According to r²SCAN, Y12NbCo35B24 (Cmmm, No. 65) has a volume of the conventional unit cell (144 atoms) of 1574 Å³.
At the PBE+D3(BJ) level, Ti2S3Se (Cm, No. 8) shows a volume of the conventional unit cell of 225.5 Å³, a number of atoms in the cell of 12 and a volume per atom of 18.79 Å³.
At the PBEsol level, FeCo3PtNi3 (P-4m2) shows a volume of the conventional unit cell of 89.11 Å³ and a number of atoms in the cell of 8.
At the r²SCAN+rVV10 level, ZnSnSb2 (I-42d) shows a volume of the conventional unit cell (Z = 4) of 496.8 Å³ and a volume per atom of 31.05 Å³.
At the r²SCAN level, ullmannite-type PdSbS (P213, No. 198) shows a volume of the conventional unit cell of 243.5 Å³ and a number of atoms in the cell of 12.
According to r²SCANh, CuO (C2/c, No. 15) has a volume of the conventional unit cell (64 atoms) of 633.0 Å³.
At the r²SCAN+rVV10 level, C14H26Cl4Hg2N2O4P2S2 (P-1, No. 2) shows a volume of the conventional unit cell (Z = 1) of 639.0 Å³.
At the r²SCAN level, Ta16W16O87Te (R3m) shows a volume of the conventional unit cell (hexagonal axes, 360 atoms) of 5789 Å³ and a volume per atom of 16.08 Å³.
According to r²SCAN, AgTaS3 (Cmcm, No. 63) has a volume of the conventional unit cell of 372.5 Å³ and a number of formula units Z of 4.
At the r²SCAN level, NbVCAs (P-3m1, No. 164) shows a volume of the conventional unit cell of 104.8 Å³ and a number of atoms in the cell of 8.
According to r²SCAN, MoGa3 (Pm-3m, No. 221) has a volume of the conventional unit cell of 61.37 Å³, a number of atoms in the cell of 4 and a volume per atom of 15.34 Å³.
According to r²SCAN, K2ZnGe2O6 (C2221, No. 20) has a volume of the conventional unit cell of 676.7 Å³ and a number of atoms in the cell of 44.